Computed values

Pd20U3Si6 (space group Fm-3m)
functional: r²SCAN
net magnetic moment: 0.00 μB/atom

PbLi3KO4 (space group P-1)
functional: HSE
electronic permittivity: 3.39
refractive index: 1.84
birefringence: 0.076
reflectance below the gap: 0.088
electronic polarisability: 11.7 Å³ per formula unit

marcasite-type NaO2
functional: r²SCAN
field gradient Vzz (Na): -0.61 ×10²¹ V/m²
field gradient's asymmetry (Na): 0.42
quadrupole coupling size (Na): 1.54 MHz
highest NQR line (Na): 0.793 MHz
field gradient Vzz (O): -25.8 ×10²¹ V/m²
field gradient's asymmetry (O): 0.81

Sn2CaBaCl8 (space group P-1)
functional: r²SCAN+rVV10
quadrupole coupling size (Ca): 1.18 MHz
highest NQR line (Ca): 0.249 MHz
field gradient Vzz (Sn): -9.25 ×10²¹ V/m²
field gradient's asymmetry (Sn): 0.26